Simulation summary

cubic AgAl₅Se₄S₄ (No. 216) by HSE -> cell volume V 1127 Å³, number of formula units Z 4, volume per atom 20.12 Å³
NaLiTe (Pnma) by HSE -> unit-cell volume (12 atoms) 292.3 Å³, volume per atom 24.36 Å³
orthorhombic EuIrPt (No. 74) by r²SCAN -> unit cell volume 226.0 Å³, number of atoms in the cell 12
trigonal RuRh (No. 164) by r²SCAN -> cell volume V (Z = 2) 54.52 Å³
triclinic Ta₃VO₁₀ (No. 1) by PET-OMat-S+D3(BJ) (machine-learned potential) -> unit cell volume 163.4 Å³, number of atoms in the cell 14
orthorhombic Ti₂MoSi₆ (No. 21) by PET-OMat-S (machine-learned potential) -> unit cell volume (18 atoms) 250.0 Å³
tetragonal BaAg₂Ge₂ (No. 139) by PET-OMAD-S (machine-learned potential) -> volume of the unit cell 221.3 Å³, number of formula units Z 2
cubic Ni₆InGaN (No. 216) by r²SCAN -> unit-cell volume 407.8 Å³, number of formula units Z 4